Simulation summary

compound; space group; case; method; cleavage energy E_cl [J/m²]
Sb2S3; R-3m; sheet, 3 layers; r²SCAN+D4; 0.25
rhombohedral Nb2CS2; R-3m; nanosheet, 3L; r²SCAN+D3(BJ); 0.52
monoclinic PtHf4S8Se2; Cm; nanosheet, 1 monolayer; PBE+D3(BJ); 0.41
2H-WSSe; -; nanosheet, 3L; PBE+D3(BJ); 0.66